Crystal	Symmetry	Case	Functional	Remark	Result
SmZrF7	P21	-	r²SCAN	signs depend on the cell's orientation	ionic contribution to the electro-optic coefficient r<sub>22</sub> 0.59 pm/V; ionic contribution to the electro-optic coefficient r<sub>32</sub> 0.20 pm/V; ionic contribution to the electro-optic coefficient r<sub>43</sub> 0.14 pm/V; ionic contribution to the electro-optic coefficient r<sub>12</sub> -0.15 pm/V; ionic contribution to the electro-optic coefficient r<sub>52</sub> 0.09 pm/V; ionic contribution to the electro-optic coefficient r<sub>41</sub> 0.04 pm/V
RuRhInSn	Pmmm	-	r²SCAN	-	principal component of the electric field gradient at the indium site 3.48 ×10²¹ V/m²; η of the EFG at In 0.90; abs(C<sub>Q</sub>) for In 65.0 MHz; max. NQR freq. (In) 10.1 MHz; principal component of the electric field gradient at the tin site -5.53 ×10²¹ V/m²; η of the EFG at Sn 0.45
SrZnOTe	P63mc	-	r²SCAN	-	r.m.s. amplitude of thermal vibration of Sr along the c-axis at T = 298 K 0.108 Å; rms displacement of Sr perpendicular to c at 298 K 0.096 Å; r.m.s. amplitude of thermal vibration of Zn along the c-axis at T = 298 K 0.102 Å; rms displacement of Zn perpendicular to c at 298 K 0.114 Å; r.m.s. amplitude of thermal vibration of O along the c-axis at T = 298 K 0.100 Å; rms displacement of O perpendicular to c at 298 K 0.106 Å
half-Heusler LaPdBi	-	-	GGA-PBE	-	second-order elastic constant C<sub>33</sub> 122 GPa; second-order elastic constant C<sub>44</sub> 28.0 GPa; second-order elastic constant C<sub>66</sub> 28.0 GPa
Na<sub>2</sub>PbOTe	P4/mmm	-	vdW-DF2	-	polycrystalline transverse sound velocity 2.031 km/s; Debye characteristic temperature from elastic data 232.7 K
SrAgAl<sub>3</sub>	Cmcm	-	r²SCAN	-	Fermi-level DOS projected onto Sr 4d orbitals (per eV per Sr atom) 0.40; Fermi-level DOS projected onto Ag 4d orbitals (per eV per Ag atom) 0.052; Fermi-level DOS projected onto Al 3p orbitals (per eV per Al atom) 0.33
C<sub>6</sub>H<sub>8</sub>N<sub>6</sub>O<sub>4</sub>	P-1	-	r2SCAN+rVV10 shifted to the HSE06 gap	-	n at 589 nm along the indicatrix axis 55° from the crystallographic c axis 1.46; refractive index at 589 nm in a direction 43° from the b axis 1.96; real part of the refractive index at 589 nm with the electric field 29° off the a axis 2.00
LaZn	Imma	-	GGA-PBEsol	-	electron-phonon resistivity at 300 K 50.1 μΩ cm
zinc-blende Si<sub>0.5</sub>Ge<sub>0.5</sub>	-	(As<sub>Si</sub>–Sb<sub>Si</sub>) defect complex, alloy in an ordered configuration	HSE	-	binding energy for Fermi level at the valence band maximum (positive = bound) -0.29 eV; binding energy for Fermi level in the middle of the gap (positive = bound) -0.29 eV; binding energy for Fermi level at the conduction band minimum (positive = bound) -0.11 eV; binding energy for neutral defects (positive = bound) -0.11 eV
ZrBr2	R3m	-	r2SCAN+rVV10	-	calculated energy band gap 0.81 eV
Cs<sub>4</sub>ZnSb<sub>2</sub>	R-3m	-	r2SCAN+rVV10	-	energy above the convex hull 0.0 meV/atom; cohesive energy E<sub>c</sub> 2.07 eV per atom; crystal density 3.88 g/cm^3; formation energy with SOC -0.588 eV per atom
Tb<sub>3</sub>Cu<sub>3</sub>Sb<sub>4</sub>	I-43d	Mg<sub>Cu</sub> center	r2SCAN with HSE06 band edges	further charges may be stable; 4f levels left out	(+1/0) thermodynamic transition level above the valence band edge 0.57 eV; (+1/0) thermodynamic transition level below the conduction band edge 0.01 eV
ZrNbSb	I4/mmm	biaxially strained by -1% in the (100) plane	PET-MAD-S 1.6 (machine-learned potential)	-	min. optical phonon freq. at Γ (imag. as negative) 75.66 cm-1
YCuTe<sub>2</sub>	P3m1	-	r2SCAN+rVV10	-	mean Y Bader volume 16.3 Å^3; mean Cu Bader volume 16.2 Å^3; mean Te Bader volume 39.2 Å^3
Ga<sub>2</sub>B<sub>2</sub>N<sub>3</sub>As	P3m1	at 2 GPa	r2SCAN+rVV10	-	reflectance (589 nm) 71.23 %; refractive index at a wavelength of 589 nm 0.760; 589 nm extinction coefficient 2.732; refractive index at a wavelength of 193 nm 1.385; 193 nm extinction coefficient 1.730
MgHgSn<sub>2</sub>P<sub>4</sub>	I-4	-	HSE	-	high-frequency dielectric constant 9.69; index of refraction 3.11; optical anisotropy Δn 0.006; normal-incidence reflectivity from ε<sub>∞</sub> 0.264; electronic polarizability α<sub>e</sub> 35.4 Å³ per formula unit
Bi2Ta3V3S12	Amm2	-	HSE	-	mean atomic volume 20.4 A^3/atom
BaZn<sub>2</sub>O<sub>3</sub>	Immm	O<sub>i</sub> center	r2SCAN with HSE06 band edges	-	zero-phonon line for hole capture in charge state -2 1.75 eV
Pt2Ni3	I4/mmm	on the lattice of Pt2Ag3	r²SCAN	-	average DOS within approximately ±0.2 eV of the Fermi level 1.262 states/eV per atom; spin polarization around the Fermi energy -72.85 %; maximum atom-resolved spin moment 1.028 μ_B
Na4U3MoN8	R-3m	-	r²SCAN	-	mean atomic volume 14.0 A^3/atom
HfZrCo<sub>2</sub>Zn	Imm2	+2.25% axial strain in the [010] direction	GGA-PBEsol	-	min. optical phonon freq. at Γ (imag. as negative) 130.8 cm-1
InGaTe	P3m1	-	r²SCAN	-	min. optical phonon freq. at Γ (imag. as negative) 65.71 cm-1
Ba3Ag2Zn2P4	P-3m1	at 300 K	r2SCAN+rVV10	-	50% thermal conductivity accumulation frequency at 100 nm grain size 64 cm-1; 90% thermal conductivity accumulation frequency at 100 nm grain size 262 cm-1
K<sub>2</sub>Tl<sub>2</sub>PtO<sub>6</sub>	C2/m	-	r2SCAN + SOC	-	valence-band spin splitting 0.00 meV; valence-band spin-splitting coefficient α 0.00 eV Å; conduction band spin-splitting energy 0.00 meV; spin-splitting coefficient α<sub>CB</sub> 0.00 eV Å
InGa3As3Sb	Pm	neutral Sb-on-As antisite (next to 3 Ga and 1 In), 32-atom cell	HSE	-	calculated largest energy gap near the Fermi level 0.230 eV; calculated energy gap between occupied and unoccupied states 0.230 eV
RhIr<sub>3</sub>Si<sub>2</sub>	Pmc2<sub>1</sub>	-	r²SCAN	-	second-order elastic constant C<sub>11</sub> 456 GPa; second-order elastic constant C<sub>12</sub> 238 GPa; second-order elastic constant C<sub>13</sub> 212 GPa; second-order elastic constant C<sub>22</sub> 410 GPa; second-order elastic constant C<sub>23</sub> 249 GPa; second-order elastic constant C<sub>33</sub> 338 GPa
Zr<sub>4</sub>PdAs	P4/mcc	-	r²SCAN	-	ρλ figure of merit along the worst transport axis 18.8 ×10⁻¹⁶ Ω m²
WVS4	Pmma	2D sheet, 2L	BEEF-vdW	-	cleavage energy 0.28 J m-2
Zr<sub>2</sub>Pt<sub>2</sub>GaBi	I-42d	300 K	r²SCAN	-	lattice contribution to the thermal conductivity parallel to a 9.0 W/mK; b-axis lattice thermal conductivity 9.0 W/mK; LTC along the c-axis 8.3 W/mK
ScHf<sub>2</sub>Zr<sub>8</sub>	P-1	-	r²SCAN	-	density of states at the Fermi level with spin-orbit coupling 1.11 per eV per atom; SOC-corrected cohesive energy 5.43 eV per atom
Zn<sub>2</sub>SnSe<sub>4</sub>(101) slab	I-42m	terminated by Se over Zn, from the bulk band edges	HSE	-	surface electron affinity (EA) 4.40 eV
BaIr<sub>2</sub>Ga<sub>5</sub>	Immm	-	SevenNet-0 (machine-learned potential)	-	min. optical phonon freq. at Γ (imag. as negative) -41.33 cm-1